Within LDA, K2 O5 S1 Se1 (space group P1) is found to have a unit cell volume (9 atoms) of 152.5 Å³ and a volume per atom of 16.95 Å³.

C4 Cr4 U1 (space group I4/m) was studied in r2SCAN, where its unit cell volume (18 atoms) equals 195.5 Å³ and its volume per atom equals 10.86 Å³.

Within r2SCAN+rVV10, H6 N4 O13 (space group P2₁) is found to have a unit cell volume (Z = 2) of 465.5 Å³.

Ag1 Ga1 Hg2 S3 Se1 (space group Cm) was studied in PET-OMat-S (machine-learned potential), where its unit cell volume (16 atoms) equals 406.0 Å³.